DFT results

crystal; space group; functional; cell volume [Å³]; number of formula units Z
CaRhIr; Imma; r²SCAN; 212.2; 4